Computed values

With v2-sregTM, we obtain for Mo3VTe8 (Imm2) a mean density of states in a window of roughly ±0.4 eV centred on E<sub>F</sub> of 0.375 states/eV per atom, a spin polarisation in the vicinity of the Fermi level of -12.35 % and a largest on-site spin moment of 0.906 μB.
With GGA-PBEsol, we obtain for Ba substituting for Sr in CrB-type SrGe (Cmcm) (1 in 16) a mean density of states in a window of roughly ±0.4 eV centred on E<sub>F</sub> of 0.414 states/eV per atom.
With GGA-PBEsol, we obtain for a neutral vacancy on the tungsten sublattice (next to 1 Mo and 7 W) in W<sub>4</sub>Mo<sub>3</sub> (R3m, rhombohedral) (calculated in a cell of 28 atoms) a mean density of states in a window of roughly ±0.4 eV centred on E<sub>F</sub> of 0.547 states/eV per atom.
Calculations on Mg<sub>4</sub>NiRhCo<sub>2</sub>Sb<sub>4</sub> (I222, orthorhombic) with r²SCAN yield a mean density of states in a window of roughly ±0.4 eV centred on E<sub>F</sub> of 0.419 states/eV per atom, a spin polarisation in the vicinity of the Fermi level of -9.24 % and a largest on-site spin moment of 1.212 μB.
With rev-vdW-DF2, we obtain for TiNi<sub>2</sub>Cu (P4/mmm, tetragonal) a mean density of states in a window of roughly ±0.4 eV centred on E<sub>F</sub> of 0.519 states/eV per atom.
Calculations on a neutral Ga vacancy (next to 3 Ga, 3 Hf and 8 Pd) in HfPd3Ga2 (P-3m1) (36-atom cell) with r2SCAN+SOC yield a mean density of states in a window of roughly ±0.4 eV centred on E<sub>F</sub> of 0.418 states/eV per atom.
With HSE, we obtain for substitutional sodium on the calcium site in CaIrInGa<sub>2</sub>Al (Pmma, orthorhombic) (1 in every 4 substituted) a mean density of states in a window of roughly ±0.4 eV centred on E<sub>F</sub> of 0.248 states/eV per atom.
With HSE12s, we obtain for orthorhombic PdSi a mean density of states in a window of roughly ±0.4 eV centred on E<sub>F</sub> of 0.225 states/eV per atom.
With r²SCAN, we obtain for a neutral vacancy on the barium sublattice in BaPt<sub>2</sub>P<sub>2</sub> (I4/mmm, tetragonal) (calculated in a cell of 25 atoms) a mean density of states in a window of roughly ±0.4 eV centred on E<sub>F</sub> of 0.314 states/eV per atom.
With AM05, we obtain for CaLaPt<sub>2</sub>Ni<sub>6</sub>B<sub>2</sub> (P6/mmm, hexagonal) (remark: doubtful: the average over energy may be far from the value at the Fermi level itself, and can even change the other way) a mean density of states in a window of roughly ±0.4 eV centred on E<sub>F</sub> of 0.442 states/eV per atom.
Calculations on a neutral Bi vacancy in Ca4Bi2Sb (I-42d) (28-atom cell) with WC yield a mean density of states in a window of roughly ±0.4 eV centred on E<sub>F</sub> of 0.373 states/eV per atom.
Calculations on UFe6Ge6 (P6/mmm) with r²SCAN yield a mean density of states in a window of roughly ±0.4 eV centred on E<sub>F</sub> of 0.726 states/eV per atom, a spin polarisation in the vicinity of the Fermi level of 2.51 % and a largest on-site spin moment of 2.552 μB.
With LDA, we obtain for USbBi (P4/nmm, tetragonal) (biaxially strained by +2.4% in the (001) plane) a mean density of states in a window of roughly ±0.4 eV centred on E<sub>F</sub> of 2.417 states/eV per atom and a largest on-site spin moment of 2.002 μB.
Calculations on a neutral tin-on-rhodium antisite defect (10-fold site) in HfRhSn (P-62c, hexagonal) (calculated in a cell of 36 atoms) with GGA-PBEsol yield a mean density of states in a window of roughly ±0.4 eV centred on E<sub>F</sub> of 0.416 states/eV per atom.
With GGA-PBEsol, we obtain for Au3Ag2Zn (Cmmm) a mean density of states in a window of roughly ±0.4 eV centred on E<sub>F</sub> of 0.275 states/eV per atom.
With LDA, we obtain for Sc<sub>6</sub>CuTe<sub>2</sub> (P-62m, hexagonal) a mean density of states in a window of roughly ±0.4 eV centred on E<sub>F</sub> of 1.188 states/eV per atom.